Calculated properties

Compound, Symmetry, Theory, ε_1 at 633 nm, Imaginary part of the dielectric function at 633 nm
As₂CaNi₂, No. 139, r2SCAN, 0.69, 15
NbTe₄W, No. 8, r²SCAN+rVV10, 8.9, 9.5